Computed values

ThNi2Ge2 (space group I4/mmm) / r2SCAN / ρ 9.81 g/cc / E_hull (compound itself excluded from the hull) 21 meV/atom / E_coh 5.32 eV/atom / DOS at the Fermi level 0.50 per eV per atom
Cs2AuF5 (space group C2/m) / r2SCAN / ρ 5.23 g/cc / E_hull (compound itself excluded from the hull) 18 meV/atom / E_coh 3.32 eV/atom
nickel tantalum telluride (NiTaTe) (space group P2_1/m, monoclinic) / PBE / ρ 9.57 g/cc / E_hull (compound itself excluded from the hull) 109 meV/atom / E_coh 5.36 eV/atom / DOS at the Fermi level 0.63 per eV per atom
Rb2Hg3In intermetallic (space group R-3m, rhombohedral) / r2SCAN / ρ 7.58 g/cc / E_hull (compound itself excluded from the hull) 59 meV/atom / E_coh 1.10 eV/atom / DOS at the Fermi level 0.47 per eV per atom
KRh2P2 (space group I4/mmm) / r2SCAN / ρ 5.09 g/cc / E_hull (compound itself excluded from the hull) -98 meV/atom / E_coh 4.55 eV/atom / DOS at the Fermi level 0.27 per eV per atom
sodium copper oxide (Na5Cu3O6) (space group C2, monoclinic) / r2SCAN / ρ 3.51 g/cc / E_hull (compound itself excluded from the hull) 43 meV/atom / E_coh 3.62 eV/atom
AlN (aluminum nitride) (space group R-3, rhombohedral) / r2SCAN / ρ 2.87 g/cc / E_hull (compound itself excluded from the hull) 220 meV/atom / E_coh 5.60 eV/atom; vs experiment: AlN (2H, P63mc): density = 3.26 g/cm³; AlN (P63mc): cohesive energy = 266 kcal/mol
Tl2PbP4O12 (space group I-4, tetragonal) / r2SCAN / ρ 5.21 g/cc / E_hull (compound itself excluded from the hull) -7 meV/atom / E_coh 4.96 eV/atom
sodium copper beryllium phosphide (Na2CuBe3P3) (space group R3m, rhombohedral) / r²SCAN+rVV10 / ρ 2.69 g/cc / E_coh 3.62 eV/atom
plutonium palladium arsenide (PuPdAs) (space group P6_3/mmc, hexagonal) / r2SCAN / ρ 11.23 g/cc / E_hull (compound itself excluded from the hull) -90 meV/atom / E_coh 4.52 eV/atom / DOS at the Fermi level 0.20 per eV per atom
thulium scandium telluride (Tm3ScTe6) (space group Fdd2, orthorhombic) / r2SCAN / ρ 6.62 g/cc / E_hull (compound itself excluded from the hull) 1 meV/atom
GeSbS2I (space group P2_1/m, monoclinic) / r²SCAN+rVV10 / ρ 4.72 g/cc / E_coh 3.18 eV/atom